Simulation summary

We ran DFT (r2SCAN) on BaMg2Sr2 in Cmcm, No. 63 and found that its main component Vzz of the EFG tensor at Ba is 2.16 ×10²¹ V/m², its ηQ(Ba) is 0.95, its Ba NQCC (absolute value) is 12.3 MHz and its highest nuclear quadrupole resonance frequency of barium is 7.03 MHz.